Q: What does DFT-HSE06 give for the (11-1) surface of beta-HfMo2O8 (space group C2/c) (ending in 2 O over O, from the bulk band edges)?
A: The surface electron affinity is 5.03 eV.

Task: estimate the DFT-r2SCAN result for a (1 1 0) slab of strontium aluminum phosphide Sr3Al2P4 (space group C2/c, #15) (outermost layer AlP, subsurface Sr, from the bulk band edges).
Answer: surface electron affinity 2.23 eV

Q: What does DFT-r2SCAN give for a (0 0 1) slab of zirconium tin oxide Zr3SnO8 (space group I-42m, #121) (outermost layer 2 O, subsurface 2 Zr, from the bulk band edges)?
A: The surface electron affinity is 3.63 eV.

Task: estimate the DFT-r2SCAN result for the (101) surface of SrMgAsF (space group P4/nmm) (ending in Sr over MgF, from the bulk band edges).
Answer: surface electron affinity 1.25 eV